r2SCAN predicts that TeO3 (Pnna) has a Cv(50 K) of 8.8 J/(mol K), a Cv(100 K) of 24.8 J/(mol K), a Cv(200 K) of 52.4 J/(mol K), a Cv(298 K) of 70.0 J/(mol K), a Cv(600 K) of 90.0 J/(mol K) and a Cv(1000 K) of 96.0 J/(mol K). r2SCAN predicts that AuGeSiP3 (Cm) has a Cv(50 K) of 34.2 J/(mol K), a Cv(100 K) of 67.2 J/(mol K), a Cv(200 K) of 111.0 J/(mol K), a Cv(298 K) of 129.0 J/(mol K), a Cv(600 K) of 144.0 J/(mol K) and a Cv(1000 K) of 147.6 J/(mol K). r2SCAN+U gives V3O5F (Pmn21) a Cv(50 K) of 11.7 J/(mol K), a Cv(100 K) of 53.1 J/(mol K), a Cv(200 K) of 128.7 J/(mol K), a Cv(298 K) of 169.2 J/(mol K), a Cv(600 K) of 207.9 J/(mol K) and a Cv(1000 K) of 217.8 J/(mol K). r2SCAN+U gives kieserite-type MnSeO4·H2O a Cv(50 K) of 28.8 J/(mol K), a Cv(100 K) of 66.6 J/(mol K), a Cv(200 K) of 114.3 J/(mol K), a Cv(298 K) of 142.2 J/(mol K), a Cv(600 K) of 181.8 J/(mol K) and a Cv(1000 K) of 199.8 J/(mol K). r2SCAN predicts that X1-erbium oxyorthosilicate (Er2SiO5) has a Cv(50 K) of 24.8 J/(mol K), a Cv(100 K) of 62.4 J/(mol K), a Cv(200 K) of 114.4 J/(mol K), a Cv(298 K) of 144.0 J/(mol K), a Cv(600 K) of 180.0 J/(mol K) and a Cv(1000 K) of 192.0 J/(mol K). r2SCAN+rVV10 gives Ba2NCl (R-3m) a Cv(50 K) of 43.2 J/(mol K), a Cv(100 K) of 73.2 J/(mol K), a Cv(200 K) of 90.4 J/(mol K), a Cv(298 K) of 95.2 J/(mol K), a Cv(600 K) of 98.4 J/(mol K) and a Cv(1000 K) of 99.2 J/(mol K). r2SCAN gives Ba3Si2B6O16 (P-1) a Cv(50 K) of 68 J/(mol K), a Cv(100 K) of 154 J/(mol K), a Cv(200 K) of 289 J/(mol K), a Cv(298 K) of 392 J/(mol K), a Cv(600 K) of 559 J/(mol K) and a Cv(1000 K) of 626 J/(mol K). Experiment gives InCl3 (C2/m) a heat capacity of 95.3 J/(mol K) (298 K). r2SCAN+rVV10 predicts that indium trichloride (InCl3) (C2/m) has a Cv(50 K) of 32.0 J/(mol K), a Cv(100 K) of 62.4 J/(mol K), a Cv(200 K) of 86.4 J/(mol K), a Cv(298 K) of 93.2 J/(mol K), a Cv(600 K) of 98.0 J/(mol K) and a Cv(1000 K) of 99.2 J/(mol K).